First-principles data

At the r2SCAN meta-GGA level, intermetallic Sc2Pd6Pt (No. 69) shows a calculated band gap of 0.0 eV. According to HSE06+D3, GeI3 (No. 148) (+3% biaxial strain in the (10-10) plane) has a calculated band gap of 2.9 eV.